Calculated properties

## Au2O6Ru [P-1]
r²SCAN results
volume of the unit cell (18 atoms): 277.0 Å³
volume per atom: 15.39 Å³

## FeGa2 [Fm-3m]
r²SCAN results
remark: not the ground state; doubtful
volume of the unit cell: 178.2 Å³
number of formula units Z: 4
volume per atom: 14.85 Å³

## GeMo6Nb6Pb2Si [R3]
r²SCAN results
volume of the unit cell (hexagonal axes): 811.2 Å³
number of formula units Z: 3

## NbAs [I41md]
r2SCAN+rVV10 results
volume of the unit cell (Z = 4): 139.6 Å³

## HfS3Se3TiZr [Cm]
HSE06+D3 results
volume of the unit cell (18 atoms): 417.2 Å³
volume per atom: 23.18 Å³

## SnGe2 [P3m1]
PET-OMat-S (machine-learned potential) results
volume of the unit cell (6 atoms): 168.4 Å³

## Hf4PbGeAs6 [I-42m]
r²SCAN results
volume of the unit cell (Z = 2): 474.3 Å³

## Ge3O8Sn [C2/m]
CHGNet 0.3.0 (machine-learned potential) results
volume of the unit cell: 250.4 Å³
number of formula units Z: 2

## NbPd2V [P4/mmm]
r²SCAN results
volume of the unit cell (Z = 1): 60.01 Å³

## Cu2TaZr [P4mm]
revPBE results
volume of the unit cell (12 atoms): 199.1 Å³

## CdPo [P42/mnm]
r²SCAN results
volume of the unit cell (Z = 4): 324.4 Å³

## Au4CsMg2 [P4/mmm]
GGA-PBEsol results
volume of the unit cell: 167.3 Å³
number of formula units Z: 1

## GaNiRh2Sc4 [R-3m]
r²SCAN results
volume of the unit cell (hexagonal axes): 406.3 Å³
number of formula units Z: 3

## Co5GaMn6 [Cmmm]
r²SCAN results
volume of the unit cell: 294.7 Å³
number of atoms in the cell: 24

## Pt2Ni3Al5 [P2/m]
GGA-PBEsol results
volume of the unit cell (Z = 1): 127.9 Å³

## ScF3 [Pm-3m]
HISS results
volume of the unit cell: 65.47 Å³
number of formula units Z: 1

## ilmenite-type CdGeO3
MACE-MPA-0 (machine-learned potential) results
volume of the unit cell (hexagonal axes, 30 atoms): 354.5 Å³

## Mg2O4Pb [P4122]
r²SCAN results
volume of the unit cell (28 atoms): 342.7 Å³

## Cu2Ni3Pd2 [Cm]
EAM (force field) results
volume of the unit cell: 174.2 Å³
number of atoms in the cell: 14
volume per atom: 12.45 Å³

## H3ILiN [Cmc21]
r2SCAN+rVV10 results
volume of the unit cell: 380.4 Å³
number of atoms in the cell: 24

## BeLaSi3Th [Fmmm]
r2SCAN+rVV10 results
volume of the unit cell: 961.9 Å³
number of formula units Z: 8

## orthorhombic GeMgN2 [Pna21]
HSE results
volume of the unit cell (16 atoms): 187.2 Å³
volume per atom: 11.70 Å³

## C14H14Cl2ZnN2O [P-1]
r2SCAN+D3(BJ) results
volume of the unit cell (68 atoms): 718.4 Å³
volume per atom: 10.56 Å³

## AlGa6N7 [I-4m2]
GFN1-xTB (tight binding) results
volume of the unit cell: 359.1 Å³
number of formula units Z: 2
volume per atom: 12.82 Å³

## AuLa2LiO2Se2 [P-4m2]
r²SCAN results
volume of the unit cell: 154.5 Å³
number of formula units Z: 1
volume per atom: 19.31 Å³

## Chevrel-phase BaMo6Se8
r²SCAN results
volume of the unit cell (hexagonal axes, 45 atoms): 1014 Å³

## GeS2 [P21/c]
rev-vdW-DF2 results
volume of the unit cell (Z = 4): 288.5 Å³

## GdNaO6Ti2 [Cmcm]
r²SCAN results
volume of the unit cell (40 atoms): 443.6 Å³
volume per atom: 11.09 Å³

## Al2AsGaSb2 [Imm2]
MACE-MPA-0 (machine-learned potential) results
volume of the unit cell: 331.9 Å³
number of formula units Z: 2

## GaMoTi2 [P4/mmm]
MS2 results
volume of the unit cell: 62.55 Å³
number of atoms in the cell: 4
volume per atom: 15.64 Å³

## Al19CrO30 [P1]
r2SCAN+U results
volume of the unit cell: 428.0 Å³
number of formula units Z: 1

## Pa3Sb4 [I-43d]
r²SCAN results
volume of the unit cell: 780.6 Å³
number of formula units Z: 4